## triclinic C15H19CoO (P-1, #2)
r²SCAN+rVV10 results
average atomic basin volume of cobalt from Bader analysis: 11.2 Å3
average atomic basin volume of hydrogen from Bader analysis: 6.8 Å3
average atomic basin volume of carbon from Bader analysis: 9.9 Å3
average atomic basin volume of oxygen from Bader analysis: 18.7 Å3

## tetragonal MnRh5Zn4 (P4/mmm, #123)
r2SCAN results
volume dependence of the magnetic moment, ∂ln m/∂ln V: 0.71
modulus of hydrostatic compression: 190 GPa

## triclinic Ba4Si2Te5Se3 (P1, #1), mobile holes (h⁺)
HSE06 + spin-orbit coupling results
Seebeck coefficient S at T = 300 K and doping concentration 1e+18 cm⁻³: 437 uV/K
Seebeck coefficient S at T = 300 K and doping concentration 1e+19 cm⁻³: 246 uV/K
Seebeck coefficient S at T = 300 K and doping concentration 1e+20 cm⁻³: 101 uV/K
Seebeck coefficient S at T = 300 K and doping concentration 1e+21 cm⁻³: 20 uV/K

## tetragonal V5NiPd4 (P4/mmm, #123)
r2SCAN results
volume per atom: 13.8 Å³/atom

## trigonal Li2Nb2Se3S (P3m1, #156)
HSE06 results
remark: without LO-TO splitting
highest-frequency Γ mode without LO–TO splitting: 424 cm⁻¹

## RbNaAl2Bi2Sb6 (Pmn21)
r²SCAN+rVV10 results
magnetic moment: 0.00 Bohr magnetons per atom

## orthorhombic BaCeAgSe3 (Cmcm, #63)
r²SCAN+rVV10 results
occupied Ce 4f band center relative to the valence band maximum: -0.24 eV
per-atom electron population of the occupied Se(4p) states: 4.9
occupied Se 4p band center relative to the valence band maximum: -2.93 eV

## hexagonal LiBaP (P-6m2, #187)
PBEsol, with HSE06's band energies results
n-type weighted mobility μ_n(m_d*/m_0)^(3/2): 24 cm² V⁻¹ s⁻¹
electron mobility along the c axis of a tetragonal, trigonal or hexagonal crystal: 220 cm² V⁻¹ s⁻¹
electron valley factor: 1.4

## cubic VF2 (Pa-3, #205)
HSE06 results
calculated minimum vertical gap between the valence and conduction bands: 3.99 eV

## α-Bi2Ti4O11, v(Bi)
HSE06 results
(3−/+) transition level above the valence band: 1.40 eV
(3−/+) transition level below the conduction band: 2.19 eV

## rhombohedral Rb8IBr4Cl3 (R-3m, #166)
r²SCAN+rVV10 shifted to the HSE06 gap results
long-wavelength limit of the optical refractive index n_∞: 1.60
high-frequency dielectric constant: 2.55
optical constant n at 589 nm: 1.62
long-wavelength birefringence: 0.000
birefringence value (Δn) at λ = 589 nm: 0.000
Abbe value: 39

## ZrSi3 (Cmcm)
r2SCAN results
remark: the crystal is unstable
energy liberated by reaction with solid Al: 0.18 eV per Al atom